| Formula | Space group | Method | Mean distance from Ag to its 4 nearest neighbours [Å] |
|---|---|---|---|
| AgCuFr2Te4Ti | C222 | r²SCAN | 2.816 |